Simulation summary

Ba<sub>2</sub>CmReO<sub>6</sub> [Fm-3m] | DFT (r2SCAN) | energy above the hull (EAH) 5 meV/atom | crystal binding energy relative to isolated atoms 6.05 eV atom⁻¹ | D(E<sub>F</sub>) 0.39 per eV per atom | Sommerfeld constant without mass enhancement 1.11 ×10⁻⁴ k_B/K per atom | ρ<sub>calc</sub> 8.69 g/cm3 | total magnetization 5 μB per formula unit
Br<sub>6</sub>Rb<sub>3</sub>Zn [Cmc2<sub>1</sub>] | r2SCAN+rVV10 | energy above the hull (EAH) 87 meV/atom | crystal binding energy relative to isolated atoms 2.77 eV atom⁻¹ | D(E<sub>F</sub>) 0.05 per eV per atom | Sommerfeld constant without mass enhancement 1.3 mJ/(mol K²) | ρ<sub>calc</sub> 3.41 g/cm3
BaLiP [Cmcm] | DFT-PBEsol | heat capacity C<sub>p</sub> at 300 K 69.33 J/(mol K) | third-law entropy at 298.15 K 98.46 J/(mol K)
ordered LaRuSi<sub>0.75</sub>Ge<sub>0.25</sub> [I4mm] | PBEsol+DMFT | electronic specific-heat coefficient γ 5.655 mJ/(mol K²)
HfSbTa [I4/mmm] | DFT (r2SCAN) | energy above the hull (EAH) 17 meV/atom | crystal binding energy relative to isolated atoms 6.03 eV atom⁻¹ | D(E<sub>F</sub>) 0.40 per eV per atom | Sommerfeld constant without mass enhancement 2.79 mJ/(mol K²) | ρ<sub>calc</sub> 12.84 g/cm3 | ΔE<sub>f</sub> with SOC -0.414 eV atom⁻¹
AsCuO<sub>6</sub>Rh [P-31c] | DFT (r2SCAN) | isochoric heat capacity C<sub>V</sub> at T = 50 K 17.1 J/(mol K) | isochoric heat capacity C<sub>V</sub> at T = 100 K 56.7 J/(mol K) | isochoric heat capacity C<sub>V</sub> at T = 200 K 124.2 J/(mol K) | isochoric heat capacity C<sub>V</sub> at T = 298 K 164.7 J/(mol K) | isochoric heat capacity C<sub>V</sub> at T = 600 K 206.1 J/(mol K) | isochoric heat capacity C<sub>V</sub> at T = 1000 K 217.8 J/(mol K)
Hf<sub>2</sub>O<sub>16</sub>Ta<sub>2</sub>ZnZr<sub>3</sub> [P1], element: Zn | r2SCAN, harmonic | edge wavenumber ratio ν<sub>high</sub>/ν<sub>low</sub> for the first gap in the r2SCAN lattice vibration spectrum (1 in the absence of a gap) 1 | zero-point vibrational energy (ZPVE) from the r2SCAN meta-GGA 69.1 meV/atom | vibrational entropy S<sub>vib</sub> at 298 K (r2SCAN) 437 J/(mol K) | centroid of the Zn-projected phonon DOS calculated with r2SCAN 156 cm^-1 | average force constant of the Zn atoms from the r2SCAN meta-GGA 119 N/m | one-dimensional root-mean-square displacement of zinc at 0 K from r2SCAN 0.0446 Å
M-type GdO<sub>4</sub>Ta | r2SCAN, quasi-harmonic to first order, at constant pressure, with the electrons' part, if any | heat capacity at constant pressure at 300 K (r2SCAN) 116.4 J/(mol K)
chalcopyrite CdSnP2 [I-42d] | r2SCAN, quasi-harmonic to first order, at constant pressure, with the electrons' part, if any | heat capacity at constant pressure at 300 K (r2SCAN) 91.2 J/(mol K)
Ni<sub>8</sub>PtRh<sub>6</sub> [P-1] | DFT (r2SCAN) | energy above the hull (EAH) 29 meV/atom | crystal binding energy relative to isolated atoms 5.03 eV atom⁻¹ | D(E<sub>F</sub>) 1.01 per eV per atom | Sommerfeld constant without mass enhancement 35.7 mJ/(mol K²) | ρ<sub>calc</sub> 11.41 g/cm3 | ΔE<sub>f</sub> with SOC 0.004 eV atom⁻¹
Fe<sub>63</sub>P<sub>17</sub>Zr<sub>20</sub> glass | DFT (r2SCAN) (remark: a learned potential made the glass) | vibrational entropy at 300 K 3.60 k_B per atom | zero point energy E<sub>ZP</sub> 37.0 meV/atom
Co2P [Fm-3m] | r2SCAN, harmonic | edge wavenumber ratio ν<sub>high</sub>/ν<sub>low</sub> for the first gap in the r2SCAN lattice vibration spectrum (1 in the absence of a gap) 1.29 | zero-point vibrational energy (ZPVE) from the r2SCAN meta-GGA 54.1 meV/atom | vibrational entropy S<sub>vib</sub> at 298 K (r2SCAN) 61.2 J/(mol K); vs experiment: Co2P (rhomb, Pnma): standard entropy 77.4 J/(mol K) (298 K)